First-principles data

crystal & symmetry & method & remark & ΔE for O2 release [eV per molecule] \\
\hline
α-SnO & P4/nmm & r2SCAN+rVV10 & the crystal is unstable & 5.70 \\